DFT-r2SCAN run on Ti6PtZn (Pm-3) finished: formation energy per atom = -0.4 eV atom⁻¹
DFT-r2SCAN run on Ti8IrSn2 (Immm) finished: formation energy per atom = -0.4 eV atom⁻¹
DFT-HSE06 run on HfTaNbC3 (P-3m1) finished: formation energy per atom = -0.9 eV atom⁻¹
DFT-r2SCAN run on ordered Ag3In0.25Al0.75 (P4/mmm) finished: formation energy per atom = 0.0 eV atom⁻¹
mBEEF run on Pd2B (Pnnm) finished: formation energy per atom = -0.3 eV atom⁻¹
DFT-r2SCAN run on Fr3LiIrO4 (C2/c) finished: formation energy per atom = -1.4 eV atom⁻¹
DFT-HSE06 run on KScHf2O6 (Imm2) finished: formation energy per atom = -3.3 eV atom⁻¹
r²SCAN+D3(BJ) run on Al3BP4 (R3m) (remark: doubtful: it includes the strain energy of another functional's geometry) finished: formation energy per atom = -0.5 eV atom⁻¹